DFT results

Task: estimate the r2SCAN+rVV10 result for SnTe(110) covered by Fe4N(110) (remark: this method failed a lab check: work of separation).
Answer: work per unit area to separate the interface into two free surfaces 2.33 J/m^2

Task: estimate the r2SCAN+rVV10 result for Ba(110) on Mo-ended Mo2B(001) (CuAl2 structure).
Answer: reversible work per unit area to separate the interface into two free surfaces 1.91 J/m^2, Wad (capped at 2γ_metal) 0.80 J/m^2, contact angle (CA) 0 deg and equilibrium interface separation deq 2.87 Å

Task: estimate the r2SCAN+rVV10 result for Al2TiO5(010) covered by BaMgF4(010).
Answer: work per unit area to separate the interface into two free surfaces 0.628 J/m^2, shortest distance across the interface 1.81 Å and interfacial dipole -1.11 eV

Q: What does r2SCAN+rVV10 give for Fm-3m TaC(100) on Fm-3m CoSi2(111)?
A: The work per unit area to separate the interface into two free surfaces is 2.38 J/m^2, the shortest distance across the interface is 1.97 Å and the contact potential difference Φ(film) − Φ(substrate) is -1.53 eV.